Simulation summary

orthorhombic Ti₂ZnAl₃ (Cmmm) / PBEsol / unit cell volume: 183.3 Å³ / number of atoms in the cell: 12
trigonal CaMgCu₂P₂ (P3̄m1) / PBEsol / conventional cell volume: 97.93 Å³ / number of atoms in the cell: 6
tetragonal ZrAuAl₅ (P4/mmm) / MS2 / volume of the conventional unit cell: 124.2 Å³ / number of formula units Z: 1
monoclinic Cd₂Al₄Se₅S₃ (Cm) / LDA / cell volume V (28 atoms): 582.5 Å³
tetragonal BiOI (P4/nmm) / BEEF-vdW / volume of the unit cell: 164.1 Å³ / number of atoms in the cell: 6 / volume per atom: 27.35 Å³
D019 WIr₃ (P6₃/mmc) / TPSS / unit cell volume: 115.9 Å³ / number of atoms in the cell: 8
tetragonal Au₃Cu (I4/mmm) / r2SCAN / cell volume (8 atoms): 129.4 Å³
trigonal zinc tin nitride (ZnSnN₂) (P3m1) / rSCAN / volume of the conventional unit cell (Z = 1): 54.35 Å³ / volume per atom: 13.59 Å³